Computed values

r2SCAN meta-GGA predicts that Cu3NdBa2O6 (space group P4/mmm) has an antiferromagnetic ordering temperature in the absence of 4f moments of 190 K, a mean-field transition temperature TMF without 4f moments of 343 K, a Curie–Weiss temperature excluding 4f moments of -320 K, a total magnon bandwidth W_mag of 414 meV, a highest magnon speed of 120 km/s and a lowest spin-wave speed c_min of 10 km/s.
r2SCAN meta-GGA gives TmCoSi (space group Pnma) (remark: The state that began with all its spins parallel has moments of quite other sizes, and lies 23 meV per spin above this order in r2SCAN, which is far less than in the model. So its spins don't follow the model, and none of these values can be relied on) an antiferromagnetic ordering temperature in the absence of 4f moments of 183 K, a mean-field transition temperature TMF without 4f moments of 256 K, a Curie–Weiss temperature excluding 4f moments of -176 K, a total magnon bandwidth W_mag of 362 meV and a highest magnon speed of 79 km/s.
r2SCAN meta-GGA predicts that A-site-ordered perovskite Fe4Cu3NdO12 has an antiferromagnetic ordering temperature in the absence of 4f moments of 579 K, a mean-field transition temperature TMF without 4f moments of 806 K, a Curie–Weiss temperature excluding 4f moments of -838 K, a total magnon bandwidth W_mag of 95 meV and a highest magnon speed of 30 km/s.